With PET-OMAD-S (machine-learned potential), we obtain for NiAs-type PtBi a unit cell volume of 90.34 Å³ and a number of formula units Z of 2.